Simulation summary

[a learned potential, on slabs that it relaxed and DFT didn't] magnesium nitrate (Pa-3, no. 205): mean surface energy γ of the equilibrium morphology (slabs relaxed by ML force field, not by DFT) = 0.35 J m⁻², fractional contribution of the dominant facet family to the Wulff surface area, using MLFF-relaxed rather than DFT-relaxed slabs = 87 %, Wulff shape flatness (MLIP-relaxed slabs, no DFT relaxation) = 1, elongation of the Wulff construction from slabs optimized with a machine learning interatomic potential but not with DFT = 1, Wulff shape sphericity (MLIP-relaxed slabs, no DFT relaxation) = 0.89